Simulation summary

Within r2SCAN+rVV10, ordered Ta2Se0.5S0.5 (P4mm) is found to have a current spin polarisation (positive for majority spin) of 0.00 %, an rms Fermi velocity of 2.79 10⁵ m/s, an ωp,min over all directions of 2.03 eV, a ρλ of 22.3 10⁻¹⁶ Ω m², a resistivity–mean free path product along the most favorable axis of 18.4 10⁻¹⁶ Ω m² and a ρ0λ along the worst transport axis of 38.3 10⁻¹⁶ Ω m².
Within DFT (r2SCAN), CaLu2Co9 (R-3m) is found to have a current spin polarisation (positive for majority spin) of 60 %, an ωp,min over all directions of 3.13 eV, a largest principal value of the plasma frequency tensor of 3.26 eV, a ρλ of 16.7 10⁻¹⁶ Ω m², a resistivity–mean free path product along the most favorable axis of 15.4 10⁻¹⁶ Ω m² and a ρ0λ along the worst transport axis of 17.4 10⁻¹⁶ Ω m².